DFT results

compound  symmetry  method  result
In$_5$Se  P4/mmm, no. 123  r2SCAN  energy above the hull (EAH) 129 meV per atom; atomization energy per atom 2.52 eV/atom; N(E$_F$) 0.32 per eV per atom; unenhanced Sommerfeld coefficient γ 4.56 mJ/(mol K²); theoretical density 6.89 g/cm^3
BaPt$_2$Ge$_2$  C2/m, no. 12  r2SCAN  energy above the hull (EAH) 24 meV per atom; atomization energy per atom 5.06 eV/atom; N(E$_F$) 0.31 per eV per atom; unenhanced Sommerfeld coefficient γ 3.65 mJ/(mol K²); theoretical density 9.64 g/cm^3; formation enthalpy with spin-orbit coupling -0.801 eV/atom
Fe2Pd6Pt  P21/c  r2SCAN  energy above the hull (EAH) 67 meV per atom; atomization energy per atom 4.51 eV/atom; N(E$_F$) 0.56 per eV per atom; unenhanced Sommerfeld coefficient γ 11.97 mJ/(mol K²); theoretical density 11.87 g/cm^3; formation enthalpy with spin-orbit coupling -0.105 eV/atom
Ba$_2$PdAu$_3$Bi$_4$  P$\bar{4}$m2, no. 115  r2SCAN+rVV10  energy above the hull (EAH) 34 meV per atom; atomization energy per atom 3.64 eV/atom; N(E$_F$) 0.38 per eV per atom; unenhanced Sommerfeld coefficient γ 9.0 mJ/(mol K²); theoretical density 10.74 g/cm^3; formation enthalpy with spin-orbit coupling -0.562 eV/atom
CoPdZn2  P4/mmm  r2SCAN  energy above the hull (EAH) 78 meV per atom; atomization energy per atom 3.20 eV/atom; N(E$_F$) 0.29 per eV per atom; unenhanced Sommerfeld coefficient γ 2.72 mJ/(mol K²); theoretical density 9.39 g/cm^3
HfTa$_6$Mo$_2$  C2/m, no. 12  r2SCAN  energy above the hull (EAH) 27 meV per atom; atomization energy per atom 7.35 eV/atom; N(E$_F$) 0.94 per eV per atom; unenhanced Sommerfeld coefficient γ 19.98 mJ/(mol K²); theoretical density 15.05 g/cm^3; formation enthalpy with spin-orbit coupling -0.089 eV/atom
SrZn$_2$Si$_2$  I4/mmm, no. 139  r2SCAN  energy above the hull (EAH) 0.0 meV per atom; atomization energy per atom 3.18 eV/atom; N(E$_F$) 0.16 per eV per atom; unenhanced Sommerfeld coefficient γ 1.85 mJ/(mol K²); theoretical density 4.80 g/cm^3
SrPt$_2$In$_2$  I4/mmm, no. 139  r2SCAN  energy above the hull (EAH) 11 meV per atom; atomization energy per atom 4.39 eV/atom; N(E$_F$) 0.50 per eV per atom; unenhanced Sommerfeld coefficient γ 5.90 mJ/(mol K²); theoretical density 10.16 g/cm^3; formation enthalpy with spin-orbit coupling -0.777 eV/atom
PdCuAuIn  F$\bar{4}$3m, no. 216  r2SCAN  energy above the hull (EAH) 73 meV per atom; atomization energy per atom 3.70 eV/atom; N(E$_F$) 0.31 per eV per atom; unenhanced Sommerfeld coefficient γ 2.92 mJ/(mol K²); theoretical density 12.44 g/cm^3; formation enthalpy with spin-orbit coupling -0.247 eV/atom
Zr$_2$O  P312, no. 149  r2SCAN  energy above the hull (EAH) 28 meV per atom; atomization energy per atom 6.70 eV/atom; N(E$_F$) 0.39 per eV per atom; unenhanced Sommerfeld coefficient γ 2.76 mJ/(mol K²); theoretical density 6.86 g/cm^3
YSc$_4$Pt$_5$  P4/mmm, no. 123  r2SCAN  energy above the hull (EAH) 29 meV per atom; atomization energy per atom 6.16 eV/atom; N(E$_F$) 0.45 per eV per atom; unenhanced Sommerfeld coefficient γ 10.6 mJ/(mol K²); theoretical density 11.26 g/cm^3; formation enthalpy with spin-orbit coupling -1.275 eV/atom
MoAgZn$_2$  P4/mmm, no. 123  r2SCAN  energy above the hull (EAH) 92 meV per atom; atomization energy per atom 2.82 eV/atom; N(E$_F$) 0.30 per eV per atom; unenhanced Sommerfeld coefficient γ 2.80 mJ/(mol K²); theoretical density 9.28 g/cm^3
La$_2$Ag$_2$Si$_3$  Cmcm, no. 63  r2SCAN  energy above the hull (EAH) 31 meV per atom; atomization energy per atom 4.55 eV/atom; N(E$_F$) 0.22 per eV per atom; unenhanced Sommerfeld coefficient γ 3.57 mJ/(mol K²); theoretical density 6.39 g/cm^3
Mg$_2$GaAs  R$\bar{3}$m, no. 166  r2SCAN  energy above the hull (EAH) 92 meV per atom; atomization energy per atom 2.74 eV/atom; N(E$_F$) 0.25 per eV per atom; unenhanced Sommerfeld coefficient γ 2.40 mJ/(mol K²); theoretical density 3.72 g/cm^3
Sc$_{11}$Pd$_4$In$_9$  Cmmm, no. 65  r2SCAN  energy above the hull (EAH) 2 meV per atom; atomization energy per atom 4.16 eV/atom; N(E$_F$) 0.45 per eV per atom; unenhanced Sommerfeld coefficient γ 25.2 mJ/(mol K²); theoretical density 6.46 g/cm^3
Ti2CrIr5  Pbam  r2SCAN  energy above the hull (EAH) 3 meV per atom; atomization energy per atom 6.77 eV/atom; N(E$_F$) 0.61 per eV per atom; unenhanced Sommerfeld coefficient γ 11.60 mJ/(mol K²); theoretical density 16.1 g/cm^3; formation enthalpy with spin-orbit coupling -0.703 eV/atom